Task: estimate the r2SCAN with HSE06 band edges result for a vacant Ti site in titanite (CaO5SiTi) in C2/c (growth conditions giving the lowest defect formation energy).
Answer: defect formation energy of the +4 charge state for E_F at the valence band edge 0.43 eV, defect formation energy of the +3 charge state for E_F at the valence band edge 1.52 eV, defect formation energy of the +2 charge state for E_F at the valence band edge 2.97 eV, defect formation energy of the +1 charge state for E_F at the valence band edge 4.42 eV, defect formation energy of the 0 charge state for E_F at the valence band edge 6.41 eV and defect formation energy of the -1 charge state for E_F at the valence band edge 8.42 eV

Q: What does r2SCAN with HSE06 band edges give for Al at the Ge position in GeO6SrTe in P312 (growth conditions giving the lowest defect formation energy) (remark: further charges may be stable)?
A: The defect formation energy of the 0 charge state for E_F at the valence band edge is 1.15 eV and the defect formation energy of the -1 charge state for E_F at the valence band edge is 3.04 eV.

Task: estimate the r2SCAN+rVV10 with HSE06 band edges result for Li at the Mg position in AlMgSe4Y in Imma (growth conditions giving the lowest defect formation energy) (remark: further charges may be stable).
Answer: defect formation energy of the 0 charge state for E_F at the valence band edge 1.15 eV and defect formation energy of the -1 charge state for E_F at the valence band edge 1.56 eV

Task: estimate the r2SCAN with HSE06 band edges result for a vacant H site in TlHCO2 in Pnna (host decomposition products as atomic reservoirs).
Answer: defect formation energy of the +1 charge state for E_F at the valence band edge -1.31 eV, defect formation energy of the 0 charge state for E_F at the valence band edge 1.30 eV and defect formation energy of the -1 charge state for E_F at the valence band edge 4.35 eV

Task: estimate the r2SCAN with HSE06 band edges result for Ho at the Sr position in MoO4Sr in P21/c (growth conditions giving the lowest defect formation energy).
Answer: defect formation energy of the +1 charge state for E_F at the valence band edge -3.07 eV, defect formation energy of the 0 charge state for E_F at the valence band edge 1.70 eV and defect formation energy of the -1 charge state for E_F at the valence band edge 7.30 eV

Q: What does r2SCAN with HSE06 band edges give for a vacant Zr site in CaO6Y2Zr in R3 (growth conditions giving the lowest defect formation energy)?
A: The defect formation energy of the -3 charge state for E_F at the valence band edge is 12.71 eV and the defect formation energy of the -4 charge state for E_F at the valence band edge is 15.22 eV.

Q: What does r2SCAN with HSE06 band edges give for Sb at the Sn position in stannite CdCu2Se4Sn (growth conditions giving the lowest defect formation energy)?
A: The defect formation energy of the +1 charge state for E_F at the valence band edge is 0.25 eV, the defect formation energy of the 0 charge state for E_F at the valence band edge is 0.82 eV and the defect formation energy of the -1 charge state for E_F at the valence band edge is 1.75 eV.

Q: What does r2SCAN+rVV10 with HSE06 band edges give for a vacant Se site in Ba4In2Se5Te2 in P4/mbm (at (0, 0, 0) on Wyckoff site 2a, growth optimized to form this defect)?
A: The defect formation energy of the +2 charge state for E_F at the valence band edge is -1.60 eV and the defect formation energy of the 0 charge state for E_F at the valence band edge is 2.26 eV.

Q: What does r2SCAN with HSE06 band edges give for a vacant Ge site in yavapaiite-type BaGeO8P2 in C2/m (growth conditions giving the lowest defect formation energy)?
A: The defect formation energy of the +2 charge state for E_F at the valence band edge is 6.21 eV, the defect formation energy of the 0 charge state for E_F at the valence band edge is 8.62 eV, the defect formation energy of the -2 charge state for E_F at the valence band edge is 12.87 eV, the defect formation energy of the -3 charge state for E_F at the valence band edge is 14.98 eV and the defect formation energy of the -4 charge state for E_F at the valence band edge is 19.28 eV.

Task: estimate the r2SCAN+rVV10 with HSE06 band edges result for a vacant N site in α-INTi (host decomposition products as atomic reservoirs) (remark: further charges may be stable).
Answer: defect formation energy of the +3 charge state for E_F at the valence band edge 0.93 eV, defect formation energy of the +1 charge state for E_F at the valence band edge 1.60 eV and defect formation energy of the 0 charge state for E_F at the valence band edge 2.14 eV

Q: What does r2SCAN with HSE06 band edges give for F at the S position in AlAsSZn in R3m (growth conditions giving the lowest defect formation energy)?
A: The defect formation energy of the +1 charge state for E_F at the valence band edge is 0.62 eV, the defect formation energy of the 0 charge state for E_F at the valence band edge is 2.67 eV, the defect formation energy of the -1 charge state for E_F at the valence band edge is 3.89 eV, the defect formation energy of the -2 charge state for E_F at the valence band edge is 6.44 eV and the defect formation energy of the -3 charge state for E_F at the valence band edge is 9.15 eV.

Task: estimate the r2SCAN with HSE06 band edges result for N at the O position in rhombohedral AlLaO3 (growth conditions giving the lowest defect formation energy) (remark: further charges may be stable).
Answer: defect formation energy of the +3 charge state for E_F at the valence band edge -1.41 eV, defect formation energy of the 0 charge state for E_F at the valence band edge 2.05 eV and defect formation energy of the -1 charge state for E_F at the valence band edge 4.09 eV

Task: estimate the r2SCAN with HSE06 band edges result for a vacant Al site in AlH6K2Li in R-3m (3b (0, 0, 0.5), μ_i set by the competing phases the host would decompose into) (remark: further charges may be stable).
Answer: defect formation energy of the 0 charge state for E_F at the valence band edge 4.08 eV

Q: What does r2SCAN+rVV10 with HSE06 band edges give for N on Se's site in alpha-SnSe in Pnma (in the growth that favours it most)?
A: The defect formation energy of the +1 charge state for E_F at the valence band edge is 3.36 eV, the defect formation energy of the 0 charge state for E_F at the valence band edge is 2.63 eV and the defect formation energy of the -1 charge state for E_F at the valence band edge is 2.64 eV.

Task: estimate the r2SCAN+rVV10 with HSE06 band edges result for Se on the Cd site in CdSe2Zn in R3m (growth conditions giving the lowest defect formation energy) (remark: further charges may be stable).
Answer: defect formation energy of the +2 charge state for E_F at the valence band edge 0.82 eV, defect formation energy of the +1 charge state for E_F at the valence band edge 1.02 eV, defect formation energy of the 0 charge state for E_F at the valence band edge 1.51 eV, defect formation energy of the -1 charge state for E_F at the valence band edge 3.02 eV and defect formation energy of the -2 charge state for E_F at the valence band edge 4.45 eV

Task: estimate the r2SCAN with HSE06 band edges result for C on O's site in Bi2Pt2O7 in Fd-3m (site 48f at 0.42 0.12 0.12, in equilibrium with the phases into which the crystal would decompose) (remark: further charges may be stable).
Answer: defect formation energy of the 0 charge state for E_F at the valence band edge 6.00 eV, defect formation energy of the -1 charge state for E_F at the valence band edge 7.21 eV and defect formation energy of the -2 charge state for E_F at the valence band edge 9.62 eV

Task: estimate the r2SCAN with HSE06 band edges result for a vacant As site in CuAu-ordered AlAs2Ga in P-4m2 (growth conditions giving the lowest defect formation energy) (remark: further charges may be stable).
Answer: defect formation energy of the -3 charge state for E_F at the valence band edge 7.47 eV

Task: estimate the r2SCAN with HSE06 band edges result for I at the Se position in Na2Se3 in Pnma (4c position, (x, y, z) = (0.02, 0.25, 0.65), growth chemical potentials minimizing the defect's E_form) (remark: further charges may be stable).
Answer: defect formation energy of the +1 charge state for E_F at the valence band edge 0.68 eV, defect formation energy of the 0 charge state for E_F at the valence band edge 1.23 eV and defect formation energy of the -1 charge state for E_F at the valence band edge 1.66 eV

Q: What does r2SCAN+rVV10 with HSE06 band edges give for Se at the P position in BaP3 in C2/m (Wyckoff site 8j, x = 0.08, y = 0.27, z = 0.71, optimal growth conditions for forming the defect)?
A: The defect formation energy of the +1 charge state for E_F at the valence band edge is 0.87 eV, the defect formation energy of the 0 charge state for E_F at the valence band edge is 1.80 eV and the defect formation energy of the -1 charge state for E_F at the valence band edge is 2.81 eV.

Task: estimate the r2SCAN with HSE06 band edges result for H in an interstitial position in AuGaS2 in Cc (growth conditions giving the lowest defect formation energy) (remark: further charges may be stable).
Answer: defect formation energy of the +1 charge state for E_F at the valence band edge 0.64 eV, defect formation energy of the 0 charge state for E_F at the valence band edge 2.05 eV and defect formation energy of the -1 charge state for E_F at the valence band edge 3.35 eV

Q: What does r2SCAN with HSE06 band edges give for Cl at the O position in alpha-Ga4GeO8 (Wyckoff position 4i (0.35, 0, 0.54), at the chemical potential limit that most favours the defect) (remark: further charges may be stable)?
A: The defect formation energy of the +1 charge state for E_F at the valence band edge is -1.21 eV and the defect formation energy of the -1 charge state for E_F at the valence band edge is 7.21 eV.

Q: What does r2SCAN with HSE06 band edges give for O at the As position in AsCdPSi in Cc (growth conditions giving the lowest defect formation energy)?
A: The defect formation energy of the +1 charge state for E_F at the valence band edge is 1.44 eV, the defect formation energy of the 0 charge state for E_F at the valence band edge is 2.78 eV, the defect formation energy of the -1 charge state for E_F at the valence band edge is 3.81 eV, the defect formation energy of the -2 charge state for E_F at the valence band edge is 5.86 eV and the defect formation energy of the -3 charge state for E_F at the valence band edge is 7.67 eV.

Q: What does r2SCAN with HSE06 band edges give for C at the O position in Ca3O6W in R-3 (Wyckoff position 18f (0.03, 0.19, 0.4), at the chemical potential limit most favorable to the defect) (remark: further charges may be stable)?
A: The defect formation energy of the +4 charge state for E_F at the valence band edge is -6.00 eV, the defect formation energy of the +3 charge state for E_F at the valence band edge is -3.06 eV, the defect formation energy of the +2 charge state for E_F at the valence band edge is -1.46 eV, the defect formation energy of the +1 charge state for E_F at the valence band edge is 1.32 eV, the defect formation energy of the 0 charge state for E_F at the valence band edge is 4.74 eV and the defect formation energy of the -1 charge state for E_F at the valence band edge is 8.13 eV.

Q: What does r2SCAN with HSE06 band edges give for Br on O's site in NdMoO4Br in P-1 (site 2i at 0.19 0.43 0.7, in the growth that favours it most) (remark: further charges may be stable)?
A: The defect formation energy of the +1 charge state for E_F at the valence band edge is 0.11 eV and the defect formation energy of the 0 charge state for E_F at the valence band edge is 1.77 eV.

Q: What does r2SCAN with HSE06 band edges give for interstitial As in Al7BN8 in Cm (in the growth that favours it most)?
A: The defect formation energy of the -1 charge state for E_F at the valence band edge is 9.49 eV and the defect formation energy of the -2 charge state for E_F at the valence band edge is 13.88 eV.

Task: estimate the r2SCAN+rVV10 with HSE06 band edges result for a vacant Se site in As2SeTe2 in R-3m (growth conditions giving the lowest defect formation energy) (remark: further charges may be stable).
Answer: defect formation energy of the +2 charge state for E_F at the valence band edge 0.14 eV and defect formation energy of the 0 charge state for E_F at the valence band edge 1.23 eV

Q: What does r2SCAN with HSE06 band edges give for Cu in an interstitial position in orthorhombic O3W in Pbcn (growth conditions giving the lowest defect formation energy) (remark: further charges may be stable)?
A: The defect formation energy of the +3 charge state for E_F at the valence band edge is -5.12 eV, the defect formation energy of the +2 charge state for E_F at the valence band edge is -4.35 eV, the defect formation energy of the +1 charge state for E_F at the valence band edge is -2.03 eV and the defect formation energy of the 0 charge state for E_F at the valence band edge is 0.84 eV.

Q: What does r2SCAN+rVV10 with HSE06 band edges give for Ga on Cd's site in AgCd2GaSe4 in I-42m (in the growth that favours it most)?
A: The defect formation energy of the +1 charge state for E_F at the valence band edge is -0.55 eV and the defect formation energy of the 0 charge state for E_F at the valence band edge is 0.88 eV.

Task: estimate the r2SCAN with HSE06 band edges result for a vacant Ca site in Al2CaF2O8Sr5 in Fmm2 (growth conditions giving the lowest defect formation energy).
Answer: defect formation energy of the +1 charge state for E_F at the valence band edge 2.97 eV, defect formation energy of the -1 charge state for E_F at the valence band edge 3.37 eV and defect formation energy of the -2 charge state for E_F at the valence band edge 4.84 eV

Task: estimate the r2SCAN with HSE06 band edges result for H in an interstitial position in BaN2Zr in P4/nmm (growth conditions giving the lowest defect formation energy).
Answer: defect formation energy of the +1 charge state for E_F at the valence band edge -0.86 eV and defect formation energy of the -1 charge state for E_F at the valence band edge 3.00 eV

Task: estimate the r2SCAN+rVV10 with HSE06 band edges result for a vacant Y site in AgBaSe3Y in Cmcm (growth conditions giving the lowest defect formation energy).
Answer: defect formation energy of the +1 charge state for E_F at the valence band edge 2.17 eV, defect formation energy of the -2 charge state for E_F at the valence band edge 3.14 eV and defect formation energy of the -3 charge state for E_F at the valence band edge 4.12 eV

Q: What does r2SCAN with HSE06 band edges give for Li at the Ca position in wollastonite (CaO3Si) in P-1 (Wyckoff position 2i (0.03, 0.25, 0.01), at the chemical potential limit that most favours the defect) (remark: further charges may be stable)?
A: The defect formation energy of the 0 charge state for E_F at the valence band edge is 1.70 eV and the defect formation energy of the -1 charge state for E_F at the valence band edge is 3.72 eV.